Calculated properties

Task: estimate the r²SCAN result for CrP$_2$O$_8$ (C2/c) (T = 600 K).
Answer: percentage ratio of third-order to harmonic forces under classical thermal sampling 20, percentage contribution of four-phonon processes to the scattering of heat-carrying phonons 26 and off-diagonal contribution to lattice thermal conductivity in percent 21

Task: estimate the GGA-PBEsol result for MgLaPd$_2$Al (I$\bar{4}$m2).
Answer: ρ(300 K) 22 μΩ cm

Q: What does r²SCAN+rVV10 with HSE06 band edges give for Eu on In's site in ZnInAsTe (R3m) (in the growth that favours it most) (remark: further charges may be stable)?
A: The charge-state 0 formation energy (E$_F$ at the VB maximum) is 2.34 eV and the charge-state -1 formation energy (E$_F$ at the VB maximum) is 3.07 eV.

Task: estimate the r²SCAN result for β-manganese monoboride (T = 300 K).
Answer: percentage ratio of third-order to harmonic forces under classical thermal sampling 13, percentage contribution of four-phonon processes to the scattering of heat-carrying phonons 2 and off-diagonal contribution to lattice thermal conductivity in percent 0.00

Q: What does GGA-PBEsol give for RuIr$_2$Co$_2$ (R$\bar{3}$m) (remark: without LO-TO splitting)?
A: The highest Γ-point phonon frequency is 266 cm⁻¹.

Q: What does SevenNet-0 (machine-learned potential) give for PdCo$_8$ (I4/mmm) ((001) plane strained biaxially by +2%)?
A: The lowest optical-branch frequency at the BZ center (negative for an imaginary mode) is 98.86 cm⁻¹.

Task: estimate the r²SCAN result for Ca$_3$AuGa$_3$Sn$_2$ (P$\bar{6}$2m).
Answer: interband imaginary permittivity ε″ at 0.5 eV 8.1, interband imaginary permittivity ε″ at 0.75 eV 12, interband imaginary permittivity ε″ at 1 eV 33, interband imaginary permittivity ε″ at 1.25 eV 58, interband imaginary permittivity ε″ at 1.5 eV 33 and interband imaginary permittivity ε″ at 2 eV 34

Task: estimate the r²SCAN+rVV10 result for Sr$_4$Bi$_2$S (I4/mmm).
Answer: average QTAIM charge of Sr 1.42 e, average QTAIM charge of Bi -2.05 e and average QTAIM charge of S -1.57 e

Task: estimate the r²SCAN result for Ca$_3$Ge(SO$_4$)$_2$(OH)$_6$·3H$_2$O (P6$_3$/mmc).
Answer: 298 K rms displacement ⟨u_c²⟩^(1/2) of sulfur atoms 0.074 Å, √⟨u_⊥c²⟩ of S at 298 K 0.089 Å, 298 K rms displacement ⟨u_c²⟩^(1/2) of oxygen atoms 0.099 Å and √⟨u_⊥c²⟩ of O at 298 K 0.122 Å

Q: What does HSE give for RaCu$_4$Se$_3$ (Cmcm)?
A: The calculated lowest direct bandgap is 0.83 eV.

Q: What does r²SCAN+rVV10 give for NH$_4$(HCl)$_4$Cl (I4$_1$/a)?
A: The electron band mass is 0.50 m_e.

Q: What does HSE give for KLiMnBr$_4$ (P2$_1$/m)?
A: The calculated bandgap energy is 4.8 eV.

Task: estimate the derived from HSE06, and from the study of self-trapping (r²SCAN+rVV10, with the carrier's self-interaction removed), with any spin-orbit correction result for K$_8$Mg$_7$InOF$_{23}$ (P4mm).
Answer: calculated band gap (including any spin-orbit correction) minus the self-trapped hole level depth 3.11 eV

Task: estimate the r²SCAN result for Ca2ZnN2 (C2/m).
Answer: energy separation between the two highest valence bands 0.24 eV

Q: What does r²SCAN give for AgPa$_2$NbO$_8$ (I$\bar{4}$)?
A: The calculated lowest direct bandgap is 2.24 eV and the calculated energy gap including spin-orbit interaction is 1.93 eV.

Q: What does MACE-MPA-0 (machine-learned potential) give for Ta$_3$Mo$_5$ (R32)?
A: The lowest optical-branch frequency at the BZ center (negative for an imaginary mode) is 78.43 cm⁻¹.

Task: estimate the GGA-PBEsol result for Pb3GeO (Pm-3m) (remark: without LO-TO splitting).
Answer: highest Γ-point phonon frequency 132 cm⁻¹

Q: What does GGA-PBEsol give for TlO$_3$Cl (R3m)?
A: The lowest optical-branch frequency at the BZ center (negative for an imaginary mode) is 56.55 cm⁻¹.

Task: estimate the HSE result for TiZr3O8 (P-4m2) (on the lattice of HfZr3O8).
Answer: calculated bandgap energy 3.7 eV

Q: What does r²SCAN give for Tl$_2$Pd$_3$(P$_2$O$_7$)$_2$ (Imma)?
A: The P–O nearest-neighbor distance is 1.52 Å, the Pd–O nearest-neighbor distance is 2.01 Å and the Tl–O nearest-neighbor distance is 2.93 Å.

Task: estimate the r²SCAN+U result for NiRuF$_6$ (R$\bar{3}$).
Answer: magnetic moment per atom 0.0 μB/atom

Task: estimate the r²SCAN result for Ti$_6$SiN$_4$ (Cmcm).
Answer: V/N 11 Å³ per atom

Task: estimate the r²SCAN result for Mg$_5$TaO$_6$ (C2/m) (remark: doubtful: a missing or small moment may come from starting with too little spin, or none).
Answer: density of electronic states g(E) within roughly 0.4 eV on either side of the Fermi level 0.412 states/eV per atom, G$_{VRH}$ 89.89 GPa and VRH-averaged elastic modulus E 227.0 GPa

Q: What does r²SCAN give for Mn$_3$Al (I4/mmm) (remark: metallic, and in good metals electrons carry most of the heat)?
A: The K/μ is 1.40, the longitudinal speed of sound is 5.73 km s⁻¹, the shear-wave speed c$_s$ is 3.47 km s⁻¹, the average sound speed v$_{avg}$ is 3.83 km s⁻¹, the Debye temp. is 480 K and the κ$_{min}$ is 1.2 W/mK.